Calculated properties

According to r2SCAN+rVV10, Ba₅P₄ in Pnma has a n(Ba 5p) per atom summed over filled states of 6.0, a mean energy of the filled barium 5p states measured from the valence band edge of -13.23 eV, a n(P 3p) per atom summed over filled states of 4.7 and a mean energy of the filled phosphorus 3p states measured from the valence band edge of -1.39 eV.
According to r2SCAN, Sc₄ZrNi₅ in P4/mmm has a n(Sc 3d) per atom summed over filled states of 1.9, a mean energy of the filled scandium 3d states measured from the Fermi level of -2.21 eV, a n(Zr 4d) per atom summed over filled states of 3.2, a mean energy of the filled zirconium 4d states measured from the Fermi level of -2.76 eV, a n(Ni 3d) per atom summed over filled states of 8.9 and a mean energy of the filled nickel 3d states measured from the Fermi level of -2.17 eV.
According to r2SCAN, Ac4TiO4Se4 in C2/m has a n(O 2p) per atom summed over filled states of 4.6, a mean energy of the filled oxygen 2p states measured from the valence band edge of -3.04 eV, a n(Se 4p) per atom summed over filled states of 4.6 and a mean energy of the filled selenium 4p states measured from the valence band edge of -1.37 eV.
According to r2SCAN+U, Sr2GdMoO6 in P21/c has a n(Gd 5d) per atom summed over filled states of 1.3, a mean energy of the filled gadolinium 5d states measured from the valence band edge of -3.89 eV, a n(Gd 4f) per atom summed over filled states of 7.1, a mean energy of the filled gadolinium 4f states measured from the valence band edge of -3.33 eV, a n(Mo 4d) per atom summed over filled states of 3.5 and a mean energy of the filled molybdenum 4d states measured from the valence band edge of -4.82 eV.